With r2SCAN+D3(BJ), we obtain for the (100) surface of La2Ag2O5 (C2/m) (12.3 Å film) a density of states within about 0.2 eV of the Fermi level of 0.274 states/eV per atom.
Calculations on N incorporated on the Se sublattice in Cu2GeHgSe2Te2 (C2) with r2SCAN+rVV10 with HSE06 band edges yield a transition level above valence band (0/-1) of 0.06 eV and a transition level below conduction band (0/-1) of 0.36 eV.